formula; space group; case; theory; remark; result
Ba2Zn6Ge3; P-62m; -; r²SCAN; -; "barium 5p occupation number per atom 6.0; occupied Ba 5p band centre relative to EF -13.65 eV; zinc 3d occupation number per atom 10; occupied Zn 3d band centre relative to EF -7.54 eV; germanium 4s occupation number per atom 1.7; occupied Ge 4s band centre relative to EF -8.57 eV"
BaZn₂Al₆; P4/mmm, no. 123; -; r²SCAN; -; "real part of the dielectric function at 633 nm -24; dielectric loss factor ε″ at 633 nm wavelength 37"
Bi₂WO₆; C2/m, no. 12; -; HSE06; -; "HSE06 birefringence at 248 nm 0.245; HSE06 refractive index at 248 nm 3.20"
Pt₃Al₅Si; C2/c, no. 15; -; r²SCAN; metallic, and in good metals electrons carry most of the heat; "Pugh's ductility index (B/G) 3.47; vl 5.03 km s⁻¹; transverse acoustic velocity 2.29 km s⁻¹; vm 2.59 km s⁻¹; characteristic Debye temperature Θ 300 K; κL,min 0.81 W/m·K"
K₄OsO₄; C2/m, no. 12; -; r²SCAN; -; E_coh (SOC) 3.97 eV/atom
Y₆FeSn₂; P-62m, no. 189; -; r²SCAN; -; Fermi-level density of states g(EF) in the presence of SOC 0.33 per eV per atom
Li₅NbO₅; C2/m, no. 12; -; GW (G0W0@r²SCAN); -; "theoretical smallest direct band-gap energy Eg,dir 5.67 eV; QP renormalization factor Z_VBM 0.76; quasi-particle pole strength at the conduction band bottom 0.79; theoretical band gap in the presence of spin-orbit coupling 5.43 eV; theoretical min. direct gap (incl. SOC) 5.65 eV"
MgO; -; scandium at the magnesium position; HSE06; shallow levels aren't counted; "highest thermodynamically stable charge state 1 e; minimum stable defect charge q 0 e"
GdCo₂Ge₂; I4/mmm, no. 139; -; PBEsol; not the ground state; magnetization M 1.42 μB/atom
V₃Si(110)/AgGaSe₂(110); -; -; r²SCAN+rVV10; -; "d_min (film–substrate) 2.42 Å; dipole potential step across the interface -1.14 eV"
Sr₂ScO₄; I4/mmm, no. 139; -; r²SCAN; -; "relative change in magnetic moment per unit volumetric strain, (dM/M)/(dV/V) 0.30; bulk modulus (K) 110 GPa"
Ba4CaAl5Sn; P-6m2; -; r²SCAN; -; DOS at EF 0.22 per eV per atom
YScSe₃; Cmcm, no. 63; -; DD-r²SCANH with spin-orbit coupling; -; minimum direct energy gap less the fundamental gap with the dielectric-dependent hybrid DD-r²SCANH 0.55 eV
Li4Be3(PO4)3Br; P-43n; -; r²SCAN; -; "root-mean-square displacement of Li along one axis at 298 K 0.115 Å; root-mean-square displacement of Be along one axis at 298 K 0.079 Å; root-mean-square displacement of P along one axis at 298 K 0.065 Å; root-mean-square displacement of O along one axis at 298 K 0.083 Å; root-mean-square displacement of Br along one axis at 298 K 0.122 Å"
Cs7O; P-6m2; -; r²SCAN; -; "real part of the dielectric function at 633 nm -0.38; dielectric loss factor ε″ at 633 nm wavelength 0.57"
Pr2CuO4; I4/mmm; (100) surface, 3.9 Å film; PBEsol; -; "density of states N(E) averaged over approximately EF ± 0.2 eV 1.839 states/eV per atom; spin polarization P close to the Fermi level 98.48 %; maximum site-projected spin moment 1.499 Bohr magnetons"
CaYO₂(O₂); Cm, no. 8; -; HSE06; -; theoretical band gap 2.13 eV
Hf₃ZrCN₂; I4mm, no. 107; constrained to the Hf₃NbCN₂ lattice; r²SCAN; -; "phonon-limited basal-plane resistivity at room temperature 37.44 μΩ-cm; phonon-limited resistivity along the c axis at room temperature 32.15 μΩ-cm; electron-phonon mass enhancement parameter λ 0.765; electron MFP at room temperature 3.497 nm"
AsSb₃STe₅; R3m, no. 160; -; optB88-vdW; doubtful: the gap is so narrow that the bands may be inverted; directional harmonic mean hole mass ⟨1/mh*⟩⁻¹ 0.130 m₀
BaFeCr₂O₈; P-1, no. 2; -; r²SCAN+U; -; bulk modulus 21 GPa
Sr₃Rh₃Ga₈; Immm, no. 71; -; r²SCAN; -; ρλ product along the least favorable axis 28.5 ×10⁻¹⁶ Ω m²
HfRuAl; Cmcm; -; r²SCAN; -; "single-crystal elastic constant C11 284 GPa; single-crystal elastic constant C12 157 GPa; single-crystal elastic constant C13 112 GPa; single-crystal elastic constant C22 243 GPa; single-crystal elastic constant C23 97.5 GPa; single-crystal elastic constant C33 299 GPa"
interface between TaNi₂ and c-BN(110); -; -; r²SCAN; -; interface energy 3.82 J m-2
L21 Co₂FeAl; -; uniaxial strain ε = -1.5% along [111]; SevenNet-0 (machine-learned potential); -; min. optical phonon freq. at Γ (imag. as negative) 177.4 cm⁻¹